| compound | symmetry | method | elastic constant (C44) [GPa] | elastic constant (C55) [GPa] | elastic constant (C66) [GPa] | elastic constant (C15) [GPa] | elastic constant (C25) [GPa] | elastic constant (C35) [GPa] |
|---|---|---|---|---|---|---|---|---|
| GaZrF<sub>5</sub> | P2<sub>1</sub>/c, #14 | DFT-r2SCAN | 56.8 | 17.1 | 19.6 | -5.3 | -17.9 | -30.6 |